DFT results

## α-BaF$_6$Zr
r2SCAN shifted to the HSE06 gap results
index of refraction at 7° to the a-axis for a wavelength of 589 nm: 1.57
refractive index along the b axis at 589 nm: 1.58
refractive index at 589 nm nearly normal to the ab plane: 1.59

## Cl$_4$MnSn [#31]
r2SCAN+U+rVV10 shifted to the HSE06 gap results
index of refraction along a at a wavelength of 589 nm: 2.02
refractive index along the b axis at 589 nm: 2.09
n (E ∥ c, λ = 589 nm): 2.06

## HgGa2Se2S2 [C2]
r2SCAN+rVV10 shifted to the HSE06 gap results
refractive index along the b axis at 589 nm: 2.77
index of refraction at 6° to the a-axis for a wavelength of 589 nm: 2.82
refractive index at 589 nm nearly normal to the ab plane: 2.92

## Ag$_5$KS$_3$ [#190]
r2SCAN shifted to the HSE06 gap results
refractive index at 589 nm (E ⊥ c): 2.94
n (E ∥ c, λ = 589 nm): 3.02